Computed values

WMo3Te2Se2S4 (space group P3m1), at 300 K
functional: r2SCAN+rVV10
upper cut-off frequency enclosing 50% of the integrated spectral thermal conductivity κ(ω): 86 cm^-1
upper cut-off frequency enclosing 90% of the integrated spectral thermal conductivity κ(ω): 136 cm^-1

CoMnV₄O₁₂ (space group #1), at 300 kelvin
functional: r2SCAN+U
upper cut-off frequency enclosing 50% of the integrated spectral thermal conductivity κ(ω): 65 cm^-1
upper cut-off frequency enclosing 90% of the integrated spectral thermal conductivity κ(ω): 570 cm^-1

HgCdS2 (space group I-42d), at 300 K
functional: r2SCAN+rVV10
upper cut-off frequency enclosing 50% of the integrated spectral thermal conductivity κ(ω): 49 cm^-1
upper cut-off frequency enclosing 90% of the integrated spectral thermal conductivity κ(ω): 114 cm^-1

Cd₂SnSiAs₄ (space group #82), at 300 kelvin
functional: r2SCAN+rVV10
upper cut-off frequency enclosing 50% of the integrated spectral thermal conductivity κ(ω): 28 cm^-1
upper cut-off frequency enclosing 90% of the integrated spectral thermal conductivity κ(ω): 76 cm^-1